Computed values

Q: What does r²SCAN+rVV10 give for FrBeCl₃ in C2/m, no. 12?
A: The electron density of states mass is 0.38 m_e, the effective density of conduction states at 300 K is 5.9e+18 per cm³, the distance to the next conduction band is 0.62 eV, the hole mass is 6.8 m_e, the hole density of states mass is 12 m_e and the effective density of valence states at 300 K is 1.1e+21 per cm³.

Q: What does r²SCAN+rVV10 give for Cs₂CrTiS₄ in Fddd, no. 70?
A: The electron density of states mass is 1.3 m_e, the effective density of conduction states at 300 K is 3.6e+19 per cm³, the distance to the next conduction band of its spin is 0.07 eV, the distance to the conduction bottom of the other spin is 0.43 eV, the hole mass is 6.2 m_e and the hole density of states mass is 8.5 m_e.

Q: What does r2SCAN give for K4Pb9 in P21/m?
A: The electron density of states mass is 2.8 m_e, the effective density of conduction states at 300 K is 1.2e+20 per cm³, the distance to the next conduction band is 0.00 eV, the hole mass is 0.46 m_e, the hole density of states mass is 0.70 m_e and the effective density of valence states at 300 K is 1.5e+19 per cm³.

Task: estimate the r²SCAN+rVV10 result for FrTl₅Cl₆ in C2/m, no. 12.
Answer: electron density of states mass 0.67 m_e, effective density of conduction states at 300 K 1.4e+19 per cm³, distance to the next conduction band 0.48 eV, hole mass 1.1 m_e, hole density of states mass 1.3 m_e and effective density of valence states at 300 K 3.8e+19 per cm³